Computed values

| Compound | Symmetry | Case | Method | Result |
|---|---|---|---|---|
| P₃N₃Br₈Cl₂ | Cm | - | r²SCAN+D4 | D_calc 2.94 g cm⁻³ |
| sodalite-type Al₆Sr₄O₁₂S | - | - | r²SCAN | calculated smallest direct band-gap energy E_g,dir 3.77 eV |
| VMnF₈ | C2/m | - | r²SCAN+U | D_calc 3.35 g cm⁻³; ΔE vs. competing phases 90 meV per atom |
| hexagonal close-packed Os | - | +2.25% shear strain between [0001] and [1-100] | PBE | density of states within about 0.2 eV of the Fermi energy 0.617 states/eV per atom; average band velocity magnitude at E_F 7.697 10⁵ m/s; E_strain 5.703 meV per atom; shearing stress 5.696 GPa |